Simulation summary

## YSb(100) on top of AlN(10-10)
r2SCAN+rVV10 results
remark: this method failed a lab check: work of separation
separation work: 1.07 J m-2

## TaN-terminated Ta2N(−12−11) covered by Ca(111)
r2SCAN+rVV10 results
ideal work of separation (W_sep): 2.08 J m-2
work of adhesion (limited to the metal's work of cohesion): 1.12 J m-2
Young contact angle θ_Y: 0 °
metal–substrate distance: 2.58 Å